Computed values

Calculations on ordered Zn₀.₇₅Hg₀.₂₅Se₀.₅Te₀.₅ (Amm2) with sX-LDA yield a calculated band gap E_g of 1.05 eV.

With HSEsol, we obtain for Ba₂P (Fd3̄m) a calculated band gap E_g of 0.00 eV.